Simulation summary

Mg-Zr-Ta compound MgZr$_2$Ta (Cmmm, No. 65) by DFT (r2SCAN) -> formation energy per atom 0.1 eV atom⁻¹